First-principles data

CrTmO4 (I4122, tetragonal) / r2SCAN+U and HSE06 / maximum longitudinal piezoelectric modulus e: 0.00 C/m² / max. longitudinal piezo coefficient d: 0.0 pC/N / maximum shear piezoelectric response d_shear: 2.4 pC/N / magnitude of the hydrostatic piezoelectric coefficient dh: 0.0 pC/N / largest longitudinal piezoelectric voltage constant: 0.0 mV m/N / maximum thickness-mode electromechanical coupling coefficient k_t²: 0.0 %
GaRhY (Pnma, orthorhombic) / DFT (r2SCAN) / mean atoms-in-molecules (AIM) charge on Y: 1.65 e / mean atoms-in-molecules (AIM) charge on Rh: -1.51 e / mean atoms-in-molecules (AIM) charge on Ga: -0.14 e
AlIn4Hf15 (P4/mmm, tetragonal) / DFT (r2SCAN) / bare plasma frequency ωpl: 3.09 eV / rms Fermi velocity ⟨v_F²⟩^(1/2): 3.24 ×10⁵ m/s / resistivity–mean free path product (ρλ): 17.6 ×10⁻¹⁶ Ω m² / minimum unscreened plasma frequency: 2.95 eV / largest principal plasma frequency: 3.16 eV / resistivity × MFP along the best axis: 16.6 ×10⁻¹⁶ Ω m²
Cu5Pt6P (C2/m, monoclinic) / DFT (r2SCAN) / ΔEf: -0.22 eV atom⁻¹
Pt3CoW2Ti2Si8 (C2/m, monoclinic), at 8 GPa / SevenNet-0 (machine-learned potential) (remark: doubtful: it relaxed to a cell whose proportions differ from the given one's by over 8%) / cell volume per atom: 13.9 Å³/atom
Pu2CoCdO8 (Cmmm, orthorhombic) / r2SCAN+U / density of states effective mass for electrons: 7.8 m0 / NC (300 K): 5.5e+20 cm^-3 / CB1–CB2 separation within the CBM spin channel: 0.07 eV / valence-band hole effective mass: 5.8 m0 / hole DOS mass mdh: 10 m0 / effective density of states in the valence band at room temperature: 8e+20 cm^-3
BiScB2O6 (R-3, rhombohedral) / AFQMC on the volume (with the RPA's size correction) / auxiliary-field QMC bulk modulus B: 144.8 GPa / volume from auxiliary-field quantum Monte Carlo: 11.30 Å³/atom / ΔV/V (AFQMC − DFT): -1.0 %
(001) double perovskite WCuSr2O6 surface, outermost layer CuWO4, subsurface O, from the bulk band edges / hybrid DFT (HSE06) / VBM depth below vacuum: 6.90 eV
TiCuKBr6 (C2, monoclinic) / r2SCAN+rVV10 / ΔEf: -1.23 eV atom⁻¹
K2Zn(H2P2O7)2·2H2O (P-1, triclinic), potassium vacancy defect / r2SCAN with HSE06 band edges (remark: further charges may be stable) / zero-phonon transition energy for electron capture by the q = 0 defect: 5.07 eV / reorganization energy for electron capture by the q = 0 defect: 1.76 eV / average phonon energy ⟨ħω⟩ for electron trapping at a defect of charge 0: 104 meV / lower bound on the HR factor for electron capture at charge 0: 16.9 / classical barrier for nonradiative electron capture in the 0 charge state: 1.55 eV / vertical emission energy for radiative electron capture by the 0 state: 3.30 eV
NiFe (Pmma, orthorhombic) / DFT (r2SCAN) / 3d orbital population per Fe atom (occupied states): 6.7 / occupied Fe 3d band centre relative to EF: -3.21 eV / 3d orbital population per Ni atom (occupied states): 8.8 / occupied Ni 3d band centre relative to EF: -2.41 eV
Al4BeNa8Si7O24Cl2 (P-4, tetragonal) / hybrid DFT (HSE06) / theoretical energy gap: 6.15 eV
AlSc3O6 (R-3, rhombohedral) / DFT-PBEsol / total magnetic moment per atom: 0.00 μB/atom
Na5PS4F2 (Amm2, orthorhombic) / DFT (r2SCAN) / r²SCAN energy gap without spin-orbit interaction: 2.92 eV
CaAlAs (Cmcm) / DFT (r2SCAN) / Ca-3d N(EF) per eV per Ca atom: 0.041 / Al-3p N(EF) per eV per Al atom: 0.059 / As-4s N(EF) per eV per As atom: 0.004 / As-4p N(EF) per eV per As atom: 0.020
Y5BS4 (I4/m, tetragonal) / DFT (r2SCAN) / shear modulus G: 64 GPa / Young's modulus E: 156 GPa
PbCdSe2 (P4/mmm, tetragonal) / DFT (r2SCAN) / density of states N(E) averaged over approximately EF ± 0.2 eV: 0.131 states/eV per atom
Er3Si5(11-21)/Si(001) interface with Ga substituted for Si, 1.69×10¹⁴ per cm² / DFT (r2SCAN) (remark: an idealized interface; this method failed its lab check) / solute segregation energy ΔE_seg referenced to a bulk-like site in Si: -1.03 eV / dopant energy at the interface relative to that in bulk Er3Si5: -0.09 eV / partitioning energy (bulk Er3Si5 minus bulk Si): -0.94 eV / ΔφBn, doped minus clean interface: -0.03 eV
ScLi2IO6 (R3, rhombohedral), carbon-on-oxygen substitution, site 9b at 0.01 0.38 0.45, in equilibrium with the phases into which the crystal would decompose / r2SCAN with HSE06 band edges (remark: further charges may be stable) / defect formation energy at the valence band maximum (q = +2): 3.40 eV / defect formation energy at the valence band maximum (q = +1): 6.33 eV / defect formation energy at the valence band maximum (q = 0): 9.29 eV
IrFeMn6 (P4/mmm, tetragonal) / DFT (r2SCAN) / CIELAB lightness: 81 / a* coordinate in CIELAB color space: 0.00 / b*: 2 / chroma C*: 2
NiPt2CoMn2 (P4mm, tetragonal) / MACE-MPA-0 (machine-learned potential) (remark: not the ground state) / bulk modulus: 176 GPa
Ti6NbRu5 (Immm) / DFT (r2SCAN) / main component Vzz of the EFG tensor at Nb: -1.33 ×10²¹ V/m² / asymmetry parameter of the electric field gradient at Nb: 0.49 / Nb quadrupolar coupling constant CQ (absolute value): 10.3 MHz / highest zero-field quadrupole resonance frequency of the Nb nuclei: 1.68 MHz
MgNi6Al8 (R-3) / DFT (r2SCAN) / real part of the dielectric function at 633 nm: 0.50 / imaginary relative permittivity (2nk) at 633 nm: 11
ScHfGa2 (Amm2) / DFT (r2SCAN) / CIELAB lightness: 74 / a* coordinate in CIELAB color space: -4 / b*: 12 / chroma C*: 12